Compound & Space group & Functional & Calculated bandgap [eV] \\
\hline
HgLi2SiTe4 & I-42m, tetragonal & HSE06+D3 & 1.74 \\